First-principles data

* trigonal In4Sb2S9 (#165): r²SCAN shear modulus G 24.8 GPa, modulus of elasticity in tension 67.2 GPa, lateral contraction ratio ν 0.35, crystallographic density D_x 4.68 g/cm^3, K 76.2 GPa, universal anisotropy index (5G_V/G_R + K_V/K_R − 6) 0.02
* orthorhombic Sc3Ag2Al (#65): r²SCAN absorption cross section per particle volume (C_abs/V) for a small sphere immersed in water, 400 to 700 nm 22 μm²/μm³, absorption cross section per particle volume (C_abs/V) for a small sphere immersed in water, 700 to 1350 nm 7.6 μm²/μm³
* Sc3In3ZrSe8 (R-3m), Ni on Zr's site, in the growth that favours it most: r2SCAN+rVV10 with HSE06 band edges (remark: further charges may be stable) defect formation energy at mid-gap 1.87 eV
* tetragonal LaCo2BGe (#107): MACE-MPA-0 (machine-learned potential) incompressibility 100 GPa
* L21 Fe2TiGa: r²SCAN reflectivity for light of wavelength 450 nm 45 %, reflectivity for light of wavelength 550 nm 52 %, reflectivity for light of wavelength 633 nm 57 %, reflectivity for light of wavelength 650 nm 57 %
* Al2B4SbPAs4 (Cm): DD-RSH-CAM+SOC calculated band-gap energy 0.73 eV
* Mg3RhCu2In3 (P-62m): r²SCAN L* 84, a* coordinate in CIELAB color space 0.00, CIELAB yellow-blue coordinate b* -2, CIE 1976 a,b chroma 2
* tetragonal Ag2Be9S10 (#115), temperature: 300: Boltzmann equation in PET-MAD, on a structure that the potential relaxed and DFT didn't ratio of coherences' conductivity κ_C to total lattice thermal conductivity at 300 K (Boltzmann equation, machine-learned force field) 7.19 %, fractional four-phonon scattering rate Γ_4/Γ_tot of heat-carrying phonons at 300 K from the Boltzmann transport equation (BTE) using an ML interatomic potential 9.4 %, Λ_50 at 300 K (phonon BTE, MLIP) 11.7 nm, BTE-calculated a-axis lattice thermal conductivity κ_L at T = 300 K using a machine learning potential (MLP) 10.31 W/mK, κ_ph,b (300 K, MLIP + BTE) 10.31 W/mK, phonon thermal conductivity along the c axis at 300 K from the BTE with an ML potential 1.66 W/mK